First-principles data

Formula; Symmetry; Functional; Result
LaPdZn3; #63; r2SCAN meta-GGA; "PDOS(EF) of lanthanum 5d orbitals per eV per atom of La 0.49; PDOS(EF) of lanthanum 4f orbitals per eV per atom of La 0.067; PDOS(EF) of palladium 4d orbitals per eV per atom of Pd 0.077; PDOS(EF) of zinc 3d orbitals per eV per atom of Zn 0.005"
Ti3Ir4Al; Pmma; r2SCAN meta-GGA; "PDOS(EF) of titanium 3d orbitals per eV per atom of Ti 1.01; PDOS(EF) of iridium 5d orbitals per eV per atom of Ir 0.51; PDOS(EF) of aluminum 3p orbitals per eV per atom of Al 0.17"